trigonal Pb2Hg4SSe5 in P3m1 by HSE06 → energy at which optical absorption first reaches 10 per micrometre 1.969 eV, reflectivity at 589 nm 29.82 %, 589 nm refractive index 3.268, optical constant k at λ = 589 nm 0.641, 193 nm refractive index 1.856, optical constant k at λ = 193 nm 1.418
trigonal Sr2SH2 in P-3m1, strained +4.5% in shear between [1-100] and [0001] by r²SCAN → energy at which optical absorption first reaches 10 per micrometre 3.612 eV, reflectivity at 589 nm 12.48 %, 589 nm refractive index 2.092, optical constant k at λ = 589 nm 0.000, 193 nm refractive index 2.168, optical constant k at λ = 193 nm 1.170
BaSrAgSb in F-43m by HSE06 → energy at which optical absorption first reaches 10 per micrometre 0.826 eV, reflectivity at 589 nm 35.46 %, 589 nm refractive index 2.773, optical constant k at λ = 589 nm 1.718, 193 nm refractive index 0.792, optical constant k at λ = 193 nm 1.528
orthorhombic AgC4N3 in Ima2 by r²SCAN+D3(BJ) → energy at which optical absorption first reaches 10 per micrometre 3.914 eV, reflectivity at 589 nm 11.67 %, 589 nm refractive index 2.038, optical constant k at λ = 589 nm 0.000, 193 nm refractive index 1.144, optical constant k at λ = 193 nm 0.663
monoclinic Ba2GeS3 in C2/c, in the unit cell of Sr2GeS3 by HSE03 → energy at which optical absorption first reaches 10 per micrometre 2.911 eV, reflectivity at 589 nm 22.87 %, 589 nm refractive index 2.833, optical constant k at λ = 589 nm 0.000, 193 nm refractive index 1.565, optical constant k at λ = 193 nm 1.482
trigonal MgZnSi2O6 in P3m1 by HSE06 → energy at which optical absorption first reaches 10 per micrometre 4.840 eV, reflectivity at 589 nm 9.017 %, 589 nm refractive index 1.858, optical constant k at λ = 589 nm 0.000, 193 nm refractive index 1.896, optical constant k at λ = 193 nm 0.415